Simulation summary

Within r2SCAN, IrAl6Si2 (P-62m) is found to have a plasma frequency of 5.26 eV, a root-mean-square Fermi velocity of 9.98 ×10⁵ m/s, a ρλ of 18.4 ×10⁻¹⁶ Ω m², a minimum plasma frequency of 4.29 eV, a Drude plasma energy (maximum over directions) of 6.79 eV and a ρλ product along the best axis of 11.5 ×10⁻¹⁶ Ω m².

Cs4Sr3Br10 (I4/mmm) was studied in r²SCAN+rVV10, where its 11 component of the elastic stiffness tensor in Voigt notation equals 45.2 GPa, its 12 component of the elastic stiffness tensor in Voigt notation equals 3.9 GPa, its 13 component of the elastic stiffness tensor in Voigt notation equals 5.9 GPa, its 33 component of the elastic stiffness tensor in Voigt notation equals 37.0 GPa, its 44 component of the elastic stiffness tensor in Voigt notation equals 3.6 GPa and its 66 component of the elastic stiffness tensor in Voigt notation equals 4.7 GPa.

Within r2SCAN, CrWPt2 (C2/m) is found to have an electronic density of states near the Fermi level (within about 0.4 eV) of 0.802 states/eV per atom, a near-EF spin polarization of 27.48 % and a maximum spin magnetic moment on a single atom of 3.044 Bohr magnetons.

AgZn2GaS4 (I-42m) was studied in r2SCAN, where its magnetization M equals 0.00 Bohr magnetons per atom.

Within LDA, the Ca4Mg(001) surface (P-421c) (11.5 Å slab) is found to have a calculated Eg of 0.00 eV.

Within r2SCAN, GdPt2Si2 (P4/nmm) is found to have a square root of the per-axis mean-square displacement (MSD) of Gd at 0 K of 0.034 Å, a square root of the per-axis mean-square displacement (MSD) of Pt at 0 K of 0.032 Å and a square root of the per-axis mean-square displacement (MSD) of Si at 0 K of 0.048 Å.

CoRuIr6 (P4/mmm) was studied in r2SCAN, where its magnetization M equals 0.00 Bohr magnetons per atom.

Rb4Ge(P2Se6)2 (Pca21) was studied in MS2, where its calculated Eg equals 1.85 eV. When Rb4Ge(P2Se6)2 (orthorhombic) is measured, the band gap is 2.0 eV.

Within r²SCAN+U shifted to the HSE06 gap, V2O3F3 (P1) is found to have an optical absorption edge at 1 μm⁻¹ (direct transitions only) of 2.84 eV, a calculated offset of the absorption onset above the band gap of 0.02 eV, an optical absorption edge at 10 μm⁻¹ (direct transitions only) of 3.03 eV, a direct absorption coefficient at 589 nm of 0.00 per μm and an ideal solar cell efficiency for a 0.5 μm thick absorber with direct absorption only of 6.4 %.

Fe2CoSn (F-43m) was studied in HSE06, where its enthalpy of formation equals 0.01 eV atom⁻¹.

MoO(OH) (P21/m) was studied in r²SCAN+U+rVV10, where its mean atomic volume equals 10.4 Å³/atom.

epsilon-iron monosilicide (P213) was studied in HSE06, where its calculated Eg equals 1.48 eV. Measurements on it find a band gap of 0.05 eV (B20 (ε)).

Pt2TaAl (P4/mmm) was studied in r2SCAN, where its Im ε_inter at ħω = 0.5 eV equals 51, its Im ε_inter at ħω = 0.75 eV equals 33, its Im ε_inter at ħω = 1 eV equals 30, its Im ε_inter at ħω = 1.25 eV equals 27, its Im ε_inter at ħω = 1.5 eV equals 21 and its Im ε_inter at ħω = 2 eV equals 12.

Within r2SCAN, DyPtP (P-6m2) is found to have an Im ε_inter at ħω = 3 eV of 8.4 and an Im ε_inter at ħω = 5 eV of 11.

Within r2SCAN, Cs2Pu3RuO12 (C2/m) is found to have a Js of 0.37 T.

Within r2SCAN, CaCu5-type YCu5 is found to have an enthalpy of formation of -0.19 eV atom⁻¹.